Computed values

According to HSE06, Ag2RhO2F in P-3m1 has a cell volume V (Z = 1) of 75.73 Å³.
According to PBEsol, MnHfF6 in P-1 has a cell volume V (8 atoms) of 137.3 Å³.